Calculations on a N-on-Se substitution in kesterite Cu2BeSnSe4 (growth conditions most conducive to defect formation) with r2SCAN with HSE06 band edges yield a formation energy with Fermi level in mid gap of 2.28 eV.